{"compound": "Cr2Rh3Ir3", "space_group": "Pm, No. 6", "method": "r2SCAN meta-GGA", "volume of the conventional unit cell [Å³]": 108.8, "number of atoms in the cell": 8}
{"compound": "YCuAlGa", "space_group": "Cmc21, No. 36", "method": "HSE06 hybrid DFT", "volume of the conventional unit cell (16 atoms) [Å³]": 287.6, "volume per atom [Å³]": 17.98}